DFT results

| compound | space group | case | theory | volume [Å³/atom] |
|---|---|---|---|---|
| Cd4S3Se | Pmm2 | - | r2SCAN+rVV10 | 22.5 |
| VNi2Si2 | I4/mmm | - | optB86b-vdW | 12.4 |
| C14H15ClN2 | P21 | - | r2SCAN+rVV10 | 9.7 |
| Sc2InSe | R-3m | under uniaxial strain of -1.5% in the [11-20] direction | PET-OMat-S (machine-learned potential) | 22.6 |